When RhSF (space group P21/c) is calculated with DFT (r2SCAN), the b-axis hole mass mh,b is 1.6 m₀, the hole effective mass along the c axis is 2.2 m₀ and the mh* (⊥ bc plane) is 15 m₀. We ran DFT (r2SCAN) on LiAg(NO3)2 (space group C2/c) and found that its r2SCAN Eg w/o SOC is 2.19 eV. We ran hybrid DFT (HSE06) on NbMo2C2 (space group R-3m) and found that its lowest zone-center optical phonon frequency (negative if imaginary) is 106.4 cm-1. We ran DFT (r2SCAN) on RbCuGeF6 (space group P312) and found that its lowest zone-center optical phonon frequency (negative if imaginary) is -43.56 cm-1.